NiWSe₄ [#13] by DFT-PBEsol -> conventional cell volume 221.5 Å³, number of formula units Z 2, volume per atom 18.46 Å³
Sc₂RhZn [#123] by vdW-DF3-opt1 -> cell volume V (4 atoms) 68.14 Å³
PdFe [#221] by PET-OMat-S (machine-learned potential) (remark: not the ground state) -> unit cell volume 28.27 Å³, number of formula units Z 1, volume per atom 14.14 Å³
K₂AuScCl₆ [#225] by DFT-PBE -> cell volume V 1144 Å³, number of atoms in the cell 40